According to r2SCAN meta-GGA, BaYCu₂O₅ [P4/mmm] has a barium 5d density of states at the Fermi energy per eV per barium atom of 0.002, an yttrium 4d density of states at the Fermi energy per eV per yttrium atom of 0.002, a copper 3d density of states at the Fermi energy per eV per copper atom of 0.078 and an oxygen 2p density of states at the Fermi energy per eV per oxygen atom of 0.036. According to r²SCAN+rVV10, La2AgSb4 [P-4m2] has a lanthanum 5d density of states at the Fermi energy per eV per lanthanum atom of 0.28, a lanthanum 4f density of states at the Fermi energy per eV per lanthanum atom of 0.11, a silver 4d density of states at the Fermi energy per eV per silver atom of 0.10, an antimony 5s density of states at the Fermi energy per eV per antimony atom of 0.029 and an antimony 5p density of states at the Fermi energy per eV per antimony atom of 0.51. At the r2SCAN meta-GGA level, Pd₅In₂Al [Pbam] shows a palladium 4d density of states at the Fermi energy per eV per palladium atom of 0.25, an indium 5s density of states at the Fermi energy per eV per indium atom of 0.038, an indium 5p density of states at the Fermi energy per eV per indium atom of 0.43 and an aluminum 3p density of states at the Fermi energy per eV per aluminum atom of 0.22. According to r2SCAN meta-GGA, HfCo₂Cu [P4/mmm] has a hafnium 5d density of states at the Fermi energy per eV per hafnium atom of 0.090, a cobalt 3d density of states at the Fermi energy per eV per cobalt atom of 0.64 and a copper 3d density of states at the Fermi energy per eV per copper atom of 0.073.